Computed values

Cl2Zr (R3m) / DFT (PBE) / theoretical smallest valence-to-conduction band separation at the same k-point 1.53 eV
AgF4Sc (P2_1/c) / hybrid DFT (HSE06) / theoretical smallest valence-to-conduction band separation at the same k-point 4.39 eV
B2Ba3O12Zr3 (P-62m) / hybrid DFT (HSE06) / theoretical smallest valence-to-conduction band separation at the same k-point 5.46 eV
Rb2Pb2O3 (I213) / hybrid DFT (HSE06) / theoretical smallest valence-to-conduction band separation at the same k-point 2.57 eV
ilmenite-type LiNbO3 (R-3) / hybrid DFT (HSE06) / theoretical smallest valence-to-conduction band separation at the same k-point 5.62 eV / ρ_calc 4.40 g/cm^3 / formation energy with respect to competing phases 24 meV per atom [experimental value: LiNbO3 (R3c): smallest direct gap 4.3 eV (single crystal, 298 K, direct transition); LiNbO3 (trigonal, R3c): density 4.64 g/cm³ (X-ray density)]
ilmenite-type BiNaO3 / hybrid DFT (HSE06) / theoretical smallest valence-to-conduction band separation at the same k-point 2.73 eV
LiTe2Y (P-3m1) / hybrid DFT (HSE06) / theoretical smallest valence-to-conduction band separation at the same k-point 2.47 eV
HKMnO (I2_12_12_1) / hybrid DFT (HSE06) / theoretical smallest valence-to-conduction band separation at the same k-point 3.53 eV
F6SiSr (R-3) / hybrid DFT (HSE06) / theoretical smallest valence-to-conduction band separation at the same k-point 10.10 eV
LaTeBr (P4/nmm) / hybrid DFT (HSE06) / theoretical smallest valence-to-conduction band separation at the same k-point 1.14 eV
CsF7Ge2 (P2) / hybrid DFT (HSE06) / theoretical smallest valence-to-conduction band separation at the same k-point 5.71 eV
Hg2Ni2SF6 (Fd-3m) / DFT (r2SCAN) / theoretical smallest valence-to-conduction band separation at the same k-point 1.28 eV